DFT results

Q: What does r²SCAN+rVV10 give for recoil-free γ-ray resonance absorption by tin-119 in Ba1 S4 Sn3 (space group Pm)?
A: The mean IS (vs. CaSnO<sub>3</sub> or SnO<sub>2</sub>) is 3.14 mm/s.